Substitutional N on the O site in monoclinic indium gallium zinc oxide (InGaZnO₄) [P2/m] (an ordered alloy) was studied in HSE06, where its metastable E(+2/+3) - E_VBM equals 1.02 eV, its metastable E_CBM - E(+2/+3) equals 1.96 eV, its metastable E(+1/+2) - E_VBM equals 1.25 eV, its metastable E_CBM - E(+1/+2) equals 1.73 eV, its metastable E(0/+1) - E_VBM equals 0.44 eV and its metastable E_CBM - E(0/+1) equals 2.54 eV.

Within r²SCAN, Al on Zr's site next to Sc on Hf's site in HfZrO4 [Pc] (an ordered alloy) (remark: Al_Zr–Sc_Hf can rearrange into a lower defect) is found to have a metastable E(-2/-1) - E_VBM of 0.59 eV.